Formula, Space group, Case, Functional, Formation energy E_f [eV]
InAl2P3, P3m1, "neutral Al vacancy (site 2 of 2), 24-atom cell, from the pure elements", PET-OMat-S+D3(BJ) (machine-learned potential), 4.89
RuGa3, P42/mnm, "neutral Ga monovacancy (V_Ga) (2-fold site), 32-atom cell, Ru-rich growth conditions", LDA, 2.30
L10 PtZn, -, "neutral Zn monovacancy (V_Zn), Zn-rich limit", r2SCAN, 1.83
PbSn2SSe2, P-3m1, "neutral Sn monovacancy (V_Sn), relative to the pure elements, supercell of 24 atoms", PET-OMat-S (machine-learned potential), 0.91